Simulation summary

crystal & space group & system & method & remark & result \\
\hline
Zr$_3$Pd$_4$Cu$_2$ intermetallic & C2/m & - & r2SCAN & - & Zr 4d partial density of states at the Fermi level per eV per Zr atom 0.70; Pd 4d partial density of states at the Fermi level per eV per Pd atom 0.094; Cu 3d partial density of states at the Fermi level per eV per Cu atom 0.069 \\
ScAg$_5$Zn$_6$ intermetallic & Immm & - & r2SCAN & - & unscreened free-carrier plasma energy ħω_p 5.02 eV; minimum unscreened plasma energy over polarizations 4.63 eV; energy of the lowest-lying plasmon 11.10 eV; plasmonic figure of merit −ε′/ε″ at 633 nm 0.93; solar-weighted absorptance of an optically thick sample 27 %; visible light transmittance of a 10 nm film 21 % \\
AgGa$_6$Al$_2$ intermetallic & P-6m2 & - & r2SCAN & - & average net Bader charge per Ag atom -0.12 e; average net Bader charge per Ga atom -0.11 e; average net Bader charge per Al atom 0.39 e \\
Pr$_2$Re$_3$Si$_5$ (praseodymium rhenium silicide) & P4/mnc & - & r2SCAN & 4f levels left out & calculated band gap including spin-orbit coupling 0.00 eV \\
LiZrPdTl intermetallic & P-43m & - & mBEEF & - & average volume per atom 18 A^3/atom \\
ZnSnSi$_2$O$_6$ & C2/c & - & r2SCAN & - & single-crystal elastic constant C11 163 GPa; single-crystal elastic constant C12 68.2 GPa; single-crystal elastic constant C13 70.5 GPa; single-crystal elastic constant C22 72.6 GPa; single-crystal elastic constant C23 41.4 GPa; single-crystal elastic constant C33 239 GPa \\
YFeAl2 & Cmcm & - & PET-OMat-S (machine-learned potential) & - & minimum optical phonon frequency ω$_{min}$ at the Γ point (imaginary modes negative) 107.0 1/cm \\
Be2TeSe & I-42d & - & r2SCAN & signs depend on the cell's orientation & piezoelectric stress coefficient e$_{14}$ 0.27 C/m²; piezoelectric stress coefficient e$_{36}$ 0.26 C/m² \\
SrMg$_{11}$ intermetallic & I4$_1$/amd & - & r2SCAN & - & real part of the dielectric constant at a wavelength of 633 nm -26; imaginary dielectric function ε$_2$(633 nm) 15 \\
Ti$_5$NbC$_2$N$_4$ & Amm2 & - & AM05 & - & density of states N(E) averaged over approximately E$_F$ ± 0.4 eV 0.481 states/eV per atom \\
monoclinic Cs₃UCl₇ & Cm, No. 8 & - & r2SCAN+U & - & ΔE to next VB (same spin) 0.04 eV; energy separation between the spin-up and spin-down valence-band maxima 0.40 eV \\
Ca$_2$Mg$_3$Al intermetallic & R-3m & - & r2SCAN & - & bulk modulus K 37 GPa \\
wurtzite AlN & - & B-Sc pair ($\mathrm{B_{Al}}$–$\mathrm{Sc_{Al}}$) & HSE06 & shallow levels aren't counted & highest stable charge state 1 e; minimum stable defect charge q -1 e \\
BaCo$_2$B$_2$ (barium cobalt boride) & I4/mmm & - & r2SCAN & - & ΔE$_f$ -0.2 eV atom⁻¹ \\
SrCaMgAsP & Cmc21 & - & r2SCAN & - & mean electronic dielectric constant ε$_∞$ 7.414; directionally averaged long-wavelength refractive index 2.723 \\
V2Se3SH2 & Pm & - & HSE06+D3 & - & average volume per atom 14 A^3/atom \\